{"compound": "Au₃Ge₂Sb₂", "space_group": "C2/m", "method": "r2SCAN", "reflectance at a wavelength of 450 nm [%]": 65, "reflectance at a wavelength of 550 nm [%]": 69, "reflectance at a wavelength of 633 nm [%]": 69, "reflectance at a wavelength of 650 nm [%]": 69}
{"compound": "CuO₉P₃", "space_group": "Cc", "method": "HSE06", "calculated VBM–CBM gap [eV]": 2.38}